r2SCAN+rVV10 gives KAuSe2 (P4/mbm) a unit cell volume (8 atoms) of 215.0 Å³. r2SCAN predicts that Be2InSi2N5 (P21) has a unit cell volume (Z = 2) of 193.6 Å³. r2SCAN gives BaMo2As2 (P4/mbm) a volume of the conventional unit cell of 218.6 Å³, a number of atoms in the cell of 10 and a volume per atom of 21.86 Å³. PBEsol gives BeSO4 (I-4) a unit cell volume (12 atoms) of 142.3 Å³. r2SCAN predicts that YMnAsO (P4/nmm) has a cell volume V of 137.5 Å³ and a number of formula units Z of 2. r2SCAN gives Sc3InZn2N2 (Amm2) a volume of the conventional unit cell of 251.9 Å³ and a number of formula units Z of 2. r2SCAN predicts that LaF3 (P63/m) has a volume of the unit cell of 131.9 Å³ and a number of formula units Z of 2. PBE gives ordered ZnS0.5Te0.5 (P3m1) a unit-cell volume (4 atoms) of 98.87 Å³.